DFT results

SCAN predicts that zincblende aluminium arsenide in F-43m has a unit cell volume of 182.5 Å³, a number of atoms in the cell of 8 and a volume per atom of 22.81 Å³.

r2SCAN+rVV10 predicts that CdP2H6I2 in P21/c has a unit cell volume (Z = 2) of 432.1 Å³.

PBE+D3 gives SnSiO4 in F-43m a unit cell volume of 545.8 Å³, a number of formula units Z of 4 and a volume per atom of 22.74 Å³.

PBEsol gives TaOS in Pmn21 a unit cell volume of 91.52 Å³ and a number of formula units Z of 2.

MS1 gives LuCoBN in P4/nmm a unit cell volume (8 atoms) of 85.24 Å³.

r2SCAN gives BaZnSb2 in I4/mmm a unit cell volume (16 atoms) of 485.4 Å³ and a volume per atom of 30.34 Å³.

PBEsol gives K2RuClBr5 in I4mm a unit cell volume of 513.8 Å³, a number of formula units Z of 2 and a volume per atom of 28.54 Å³.

r2SCAN predicts that V2Fe3Si in P63/mmc has a unit cell volume of 143.1 Å³, a number of formula units Z of 2 and a volume per atom of 11.92 Å³.